Task: estimate the rVV10 result for BaIn₂La₂S₇ in Pbam.
Answer: E_f -1.64 eV per atom